Calculated properties

Calculations on Mn4Co3 in I4/mmm (j: 0.38, double counting: fixed, bands: pbesol, kelvin: 600) with PBEsol+DMFT at 600 K with J = 0.38 eV and a fixed double counting, paramagnetic yield a paramagnet's gap by DMFT of 0.0 eV, a mass enhancement by DMFT of 1.90, an electronic heat capacity coefficient γ by DMFT, per formula unit of 110.2 mJ/(mol K²), a paramagnet's largest lasting local moment along one axis by DMFT of 1.04 μB and a largest instantaneous local moment along one axis by DMFT of 2.09 μB.
Calculations on Cr5B2As in I4/mcm (u: 6.7, j: 0.76, double counting: fixed, bands: r2scan, kelvin: 600) with r2SCAN+DMFT at 600 K with U = 6.7 eV, J = 0.76 eV and a fixed double counting, paramagnetic yield a paramagnet's gap by DMFT of 0.0 eV, a paramagnet's largest lasting local moment along one axis by DMFT of 0.72 μB and a largest instantaneous local moment along one axis by DMFT of 2.17 μB.
Calculations on Ta4Mn in R-3m (double counting: fixed, bands: pbesol, kelvin: 600) with PBEsol+DMFT at 600 K with a fixed double counting, paramagnetic yield a paramagnet's gap by DMFT of 0.0 eV, a mass enhancement by DMFT of 1.06, an electronic heat capacity coefficient γ by DMFT, per formula unit of 12.6 mJ/(mol K²), a lasting local moment by DMFT of 0.18 μB and an instantaneous local moment by DMFT of 1.94 μB.
With PBEsol+DMFT at 600 K with a fixed double counting, paramagnetic, we obtain for VNiSi in P-62m (double counting: fixed, bands: pbesol, kelvin: 600) a paramagnet's gap by DMFT of 0.0 eV, a mass enhancement by DMFT of 1.86, an electronic heat capacity coefficient γ by DMFT, per formula unit of 16.8 mJ/(mol K²), a paramagnet's largest lasting local moment along one axis by DMFT of 0.82 μB and a largest instantaneous local moment along one axis by DMFT of 2.05 μB.
Calculations on PdV2S6 in P-31m (double counting: fixed, bands: pbesol, kelvin: 600) with PBEsol+DMFT at 600 K with a fixed double counting, paramagnetic yield a paramagnet's gap by DMFT of 0.0 eV, a mass enhancement by DMFT of 1.67, an electronic heat capacity coefficient γ by DMFT, per formula unit of 45.6 mJ/(mol K²), a paramagnet's largest lasting local moment along one axis by DMFT of 0.78 μB and a largest instantaneous local moment along one axis by DMFT of 1.88 μB.